Calculated properties

Q: What does r²SCAN with spin–orbit coupling give for orthorhombic Ag2HgSF2 (Cmcm)?
A: The valence spin splitting is 0.00 meV, the valence spin splitting coefficient α is 0.00 eV Å, the conduction spin splitting is 0.00 meV and the conduction spin splitting coefficient α is 0.00 eV Å.

Q: What does r²SCAN with spin–orbit coupling give for monoclinic KLa5C2Cl10 (P21/c)?
A: The valence spin splitting is 0.00 meV, the valence spin splitting coefficient α is 0.00 eV Å, the conduction spin splitting is 0.00 meV and the conduction spin splitting coefficient α is 0.00 eV Å.

Task: estimate the r²SCAN with spin–orbit coupling result for tetragonal Rb2KScF6.
Answer: valence spin splitting 0.00 meV, valence spin splitting coefficient α 0.00 eV Å, conduction spin splitting 0.00 meV and conduction spin splitting coefficient α 0.00 eV Å

Task: estimate the r²SCAN with spin–orbit coupling result for triclinic KSe2Br4 (P1).
Answer: valence spin splitting 6 meV, valence spin splitting coefficient α 0.05 eV Å and conduction spin splitting 53 meV

Q: What does r²SCAN with spin–orbit coupling give for rhombohedral KMg4As3 (R-3m)?
A: The valence spin splitting is 0.00 meV, the valence spin splitting coefficient α is 0.00 eV Å, the conduction spin splitting is 0.00 meV and the conduction spin splitting coefficient α is 0.00 eV Å.